First-principles data

[r²SCAN+U] MgNiZrO₄ (magnesium nickel zirconium oxide) [No. 1]: theoretical density = 5.13 g cm⁻³, E_compound − E_competing phases = 96 meV/atom